First-principles data

At the r2SCAN level, AuGaO2 (R-3m) (at 300 K) shows a frequency ω at which the normalized cumulative κL of 100 nm grains reaches 50% of 102 cm⁻¹ and a frequency ω at which the normalized cumulative κL of 100 nm grains reaches 90% of 276 cm⁻¹.
According to r2SCAN, RbZn4As3 (P4/mmm) (at 300 K) has a frequency ω at which the normalized cumulative κL of 100 nm grains reaches 50% of 47 cm⁻¹ and a frequency ω at which the normalized cumulative κL of 100 nm grains reaches 90% of 106 cm⁻¹.
According to r2SCAN+U, Sc3CrO6 (R-3) (at 300 K) has a frequency ω at which the normalized cumulative κL of 100 nm grains reaches 50% of 130 cm⁻¹ and a frequency ω at which the normalized cumulative κL of 100 nm grains reaches 90% of 278 cm⁻¹.
According to r2SCAN, SrZr4N6 (Cmcm) (at 600 K) has a frequency ω at which the normalized cumulative κL of 100 nm grains reaches 50% of 116 cm⁻¹ and a frequency ω at which the normalized cumulative κL of 100 nm grains reaches 90% of 283 cm⁻¹.
According to r2SCAN+rVV10, SiSeS (P2_1/c) (at 600 K) has a frequency ω at which the normalized cumulative κL of 100 nm grains reaches 50% of 50 cm⁻¹ and a frequency ω at which the normalized cumulative κL of 100 nm grains reaches 90% of 373 cm⁻¹.
At the r2SCAN level, RBBF (R-3c) (at 300 K) shows a frequency ω at which the normalized cumulative κL of 100 nm grains reaches 50% of 266 cm⁻¹ and a frequency ω at which the normalized cumulative κL of 100 nm grains reaches 90% of 577 cm⁻¹.
According to r2SCAN, NdBi2O4Br (P4/mmm) (at 300 K) has a frequency ω at which the normalized cumulative κL of 100 nm grains reaches 50% of 68 cm⁻¹ and a frequency ω at which the normalized cumulative κL of 100 nm grains reaches 90% of 305 cm⁻¹.
At the r2SCAN level, ThAg2P2 (P-3m1) (at 300 K) shows a frequency ω at which the normalized cumulative κL of 100 nm grains reaches 50% of 59 cm⁻¹ and a frequency ω at which the normalized cumulative κL of 100 nm grains reaches 90% of 120 cm⁻¹.
At the r2SCAN+rVV10 level, BaLaAgS3 (Pnma) (at 300 K) shows a frequency ω at which the normalized cumulative κL of 100 nm grains reaches 50% of 53 cm⁻¹ and a frequency ω at which the normalized cumulative κL of 100 nm grains reaches 90% of 119 cm⁻¹.
According to r2SCAN+U, CuCr(PO4)2 (P2_1/m) (at 600 K) has a frequency ω at which the normalized cumulative κL of 100 nm grains reaches 50% of 88 cm⁻¹ and a frequency ω at which the normalized cumulative κL of 100 nm grains reaches 90% of 205 cm⁻¹.
According to r2SCAN, BaTiSi3O9 (P-6c2) (at 600 K) has a frequency ω at which the normalized cumulative κL of 100 nm grains reaches 50% of 115 cm⁻¹ and a frequency ω at which the normalized cumulative κL of 100 nm grains reaches 90% of 420 cm⁻¹.
At the r2SCAN level, DyBi2O4Cl (P4/mmm) (at 300 K) shows a frequency ω at which the normalized cumulative κL of 100 nm grains reaches 50% of 72 cm⁻¹ and a frequency ω at which the normalized cumulative κL of 100 nm grains reaches 90% of 329 cm⁻¹.
At the r2SCAN+U level, La2CoHfO6 (P2_1/c) (at 600 K) shows a frequency ω at which the normalized cumulative κL of 100 nm grains reaches 50% of 59 cm⁻¹ and a frequency ω at which the normalized cumulative κL of 100 nm grains reaches 90% of 227 cm⁻¹.
At the r2SCAN level, Pt3CrO8 (P6_3mc) (at 300 K) shows a frequency ω at which the normalized cumulative κL of 100 nm grains reaches 50% of 95 cm⁻¹ and a frequency ω at which the normalized cumulative κL of 100 nm grains reaches 90% of 204 cm⁻¹.
At the r2SCAN+rVV10 level, AgInSiSe4 (I-4) (at 600 K) shows a frequency ω at which the normalized cumulative κL of 100 nm grains reaches 50% of 26 cm⁻¹ and a frequency ω at which the normalized cumulative κL of 100 nm grains reaches 90% of 68 cm⁻¹.
At the r2SCAN level, tricalcium tungstate (R-3) (at 300 K) shows a frequency ω at which the normalized cumulative κL of 100 nm grains reaches 50% of 71 cm⁻¹ and a frequency ω at which the normalized cumulative κL of 100 nm grains reaches 90% of 211 cm⁻¹.
At the r2SCAN level, BaTm2O4 (Pnma) (at 600 K) shows a frequency ω at which the normalized cumulative κL of 100 nm grains reaches 50% of 72 cm⁻¹ and a frequency ω at which the normalized cumulative κL of 100 nm grains reaches 90% of 147 cm⁻¹.
At the r2SCAN+rVV10 level, Sr5Ca3Te8 (R-3m) (at 600 K) shows a frequency ω at which the normalized cumulative κL of 100 nm grains reaches 50% of 55 cm⁻¹ and a frequency ω at which the normalized cumulative κL of 100 nm grains reaches 90% of 93 cm⁻¹.
According to r2SCAN, HfZr2Ni4Sb4 (I-42m) (at 600 K) has a frequency ω at which the normalized cumulative κL of 100 nm grains reaches 50% of 66 cm⁻¹ and a frequency ω at which the normalized cumulative κL of 100 nm grains reaches 90% of 154 cm⁻¹.
At the r2SCAN level, lithium triniobate (Cm) (at 300 K) shows a frequency ω at which the normalized cumulative κL of 100 nm grains reaches 50% of 74 cm⁻¹ and a frequency ω at which the normalized cumulative κL of 100 nm grains reaches 90% of 328 cm⁻¹.
At the r2SCAN+U level, Mg2InMoO6 (P1) (at 600 K) shows a frequency ω at which the normalized cumulative κL of 100 nm grains reaches 50% of 80 cm⁻¹ and a frequency ω at which the normalized cumulative κL of 100 nm grains reaches 90% of 253 cm⁻¹.
At the r2SCAN level, Sc2Se3 (C2/m) (at 300 K) shows a frequency ω at which the normalized cumulative κL of 100 nm grains reaches 50% of 64 cm⁻¹ and a frequency ω at which the normalized cumulative κL of 100 nm grains reaches 90% of 163 cm⁻¹.
According to r2SCAN, Sr3FeN3 (Cmcm) (at 600 K) has a frequency ω at which the normalized cumulative κL of 100 nm grains reaches 50% of 59 cm⁻¹ and a frequency ω at which the normalized cumulative κL of 100 nm grains reaches 90% of 162 cm⁻¹.
At the r2SCAN level, Gd2OSe2 (Pnma) (at 600 K) shows a frequency ω at which the normalized cumulative κL of 100 nm grains reaches 50% of 51 cm⁻¹ and a frequency ω at which the normalized cumulative κL of 100 nm grains reaches 90% of 155 cm⁻¹.
At the r2SCAN level, BaGa2O4 (Cc) (at 600 K) shows a frequency ω at which the normalized cumulative κL of 100 nm grains reaches 50% of 48 cm⁻¹ and a frequency ω at which the normalized cumulative κL of 100 nm grains reaches 90% of 243 cm⁻¹.
At the r2SCAN+U level, VSiO3 (C2/c) (at 600 K) shows a frequency ω at which the normalized cumulative κL of 100 nm grains reaches 50% of 117 cm⁻¹ and a frequency ω at which the normalized cumulative κL of 100 nm grains reaches 90% of 299 cm⁻¹.
At the r2SCAN level, ZnP (P-1) (at 300 K) shows a frequency ω at which the normalized cumulative κL of 100 nm grains reaches 50% of 74 cm⁻¹ and a frequency ω at which the normalized cumulative κL of 100 nm grains reaches 90% of 150 cm⁻¹.
At the r2SCAN level, cubic neodymium oxide (at 600 K) shows a frequency ω at which the normalized cumulative κL of 100 nm grains reaches 50% of 55 cm⁻¹ and a frequency ω at which the normalized cumulative κL of 100 nm grains reaches 90% of 133 cm⁻¹.
According to r2SCAN+rVV10, AuIn5Te8 (C2) (at 300 K) has a frequency ω at which the normalized cumulative κL of 100 nm grains reaches 50% of 27 cm⁻¹ and a frequency ω at which the normalized cumulative κL of 100 nm grains reaches 90% of 60 cm⁻¹.
At the r2SCAN level, BaRhSbO6 (P312) (at 300 K) shows a frequency ω at which the normalized cumulative κL of 100 nm grains reaches 50% of 65 cm⁻¹ and a frequency ω at which the normalized cumulative κL of 100 nm grains reaches 90% of 227 cm⁻¹.
At the r2SCAN+U level, MgMn2(BO3)2 (R-3) (at 300 K) shows a frequency ω at which the normalized cumulative κL of 100 nm grains reaches 50% of 88 cm⁻¹ and a frequency ω at which the normalized cumulative κL of 100 nm grains reaches 90% of 292 cm⁻¹.
At the r2SCAN+rVV10 level, Au2Se (P4/nmm) (at 300 K) shows a frequency ω at which the normalized cumulative κL of 100 nm grains reaches 50% of 33 cm⁻¹ and a frequency ω at which the normalized cumulative κL of 100 nm grains reaches 90% of 96 cm⁻¹.